Computed values

PBE run on ordered In₀.₅Sc₀.₅N [P3m1, No. 156] finished: cell volume V (4 atoms) = 61.79 Å³
PBEsol run on Pb2SrCaSe4 [P2/m] finished: unit cell volume = 226.1 Å³, number of formula units Z = 1, volume per atom = 28.26 Å³
PBE run on AgNbO3 [R-3] finished: unit-cell volume (hexagonal axes) = 421.6 Å³, number of atoms in the cell = 30, volume per atom = 14.05 Å³
PET-OMAD-S (machine-learned potential) run on HfZr₅Ti₄Si₆ [Amm2, No. 38] finished: cell volume = 544.6 Å³, number of formula units Z = 2
HSEsol run on ZnPdNiIn [F-43m, No. 216] finished: conventional cell volume = 228.9 Å³, number of formula units Z = 4, volume per atom = 14.31 Å³
optB88-vdW run on NiAs-type MgSe [P6₃/mmc, No. 194] finished: conventional cell volume = 85.11 Å³, number of atoms in the cell = 4
r2SCAN run on YbAl₂Ge₂ [P-3m1, No. 164] finished: conventional cell volume (5 atoms) = 104.0 Å³
GAM run on SrGaSi [P-6m2] finished: unit-cell volume = 73.37 Å³, number of atoms in the cell = 3
MACE-MPA-0 (machine-learned potential) run on trigonal Te [P3221] (remark: doubtful: it relaxed to a cell whose proportions differ from the given one's by over 8%) finished: volume of the unit cell (3 atoms) = 97.85 Å³
r2SCAN run on Ca₃Pd₄P₄ [Pmmm, No. 47] finished: conventional cell volume = 200.8 Å³, number of atoms in the cell = 11, volume per atom = 18.25 Å³
HSE03 run on Ni₂AgAl₃ [P3m1, No. 156] finished: unit cell volume (6 atoms) = 83.94 Å³
r2SCAN run on LiBiCr₂O₆ [R3, No. 146] finished: unit cell volume (hexagonal axes, Z = 3) = 314.1 Å³
PBE run on InAl₂N₃ [Cm, No. 8] finished: unit cell volume (Z = 4) = 293.7 Å³, volume per atom = 12.24 Å³
PBEsol run on RuNi₃Cu₄ [Cmm2, No. 35] finished: cell volume V = 180.5 Å³, number of formula units Z = 2
PBEsol run on Gd4PtHg2Ga [Pmmm] finished: conventional cell volume = 187.4 Å³, number of formula units Z = 1
SevenNet-l3i5+D3(BJ) (machine-learned potential) run on NdYLu₂O₆ [R32, No. 155] finished: volume of the unit cell (hexagonal axes, Z = 3) = 421.4 Å³
r2SCAN+rVV10 run on NiAs-type NiBi finished: unit cell volume = 75.76 Å³, number of formula units Z = 2, volume per atom = 18.94 Å³
r2SCAN run on Sc5Bi3N [P63/mcm] finished: unit cell volume (Z = 2) = 383.9 Å³, volume per atom = 21.33 Å³
HSE06 run on Sc2S [P-3m1] finished: unit cell volume = 61.96 Å³, number of formula units Z = 1, volume per atom = 20.65 Å³
optB88-vdW run on AlBNAs [P-6m2, No. 187] finished: volume of the conventional unit cell (4 atoms) = 69.69 Å³, volume per atom = 17.42 Å³
PBE run on Mg₅STe₄ [I4/mmm, No. 139] finished: volume of the conventional unit cell = 501.8 Å³, number of formula units Z = 2, volume per atom = 25.09 Å³
MACE-MPA-0 (machine-learned potential) run on CrAuSe₄ [P2/m, No. 10] finished: cell volume V (Z = 1) = 141.6 Å³
r2SCAN+rVV10 run on Ba2AlSe4 [P21/m] finished: unit cell volume = 415.7 Å³, number of formula units Z = 2
GFN1-xTB (tight binding) run on rock-salt GaAs finished: conventional cell volume = 157.4 Å³, number of atoms in the cell = 8
rev-vdW-DF2 run on Pt3NiS8 [R-3m] finished: volume of the conventional unit cell (hexagonal axes, 36 atoms) = 691.8 Å³
r2SCAN run on Sc₃AsS₂ [Immm, No. 71] finished: unit cell volume (12 atoms) = 224.3 Å³
LDA run on Li₂PtAl [F-43m, No. 216] finished: conventional cell volume = 210.3 Å³, number of formula units Z = 4, volume per atom = 13.14 Å³
r2SCAN+D3(BJ)-ATM run on ZnCl2 [R-3m] finished: cell volume (hexagonal axes) = 191.1 Å³, number of formula units Z = 3, volume per atom = 21.24 Å³
HSE06 run on MgFe2O3 [C2/m] (remark: not the ground state; doubtful) finished: volume of the conventional unit cell (12 atoms) = 117.9 Å³
PBE run on beta-KSiH₃ [Pnma, No. 62] finished: cell volume V = 332.4 Å³, number of formula units Z = 4
r2SCAN+rVV10 run on CdBeSe₂ [Pna2₁, No. 33] finished: unit cell volume = 352.0 Å³, number of atoms in the cell = 16
vdW-DF3-opt1 run on Hf₂WS₅Te [P3m1, No. 156] finished: cell volume V = 191.6 Å³, number of atoms in the cell = 9